With revTPSS, we obtain for Au3NbSeS2Te [Cm] (remark: doubtful: it includes the strain energy of another functional's geometry) an energy of mixing from Au3NbSe3Te and Au3NbS3Te in the R3m structure of -1.106 meV/atom.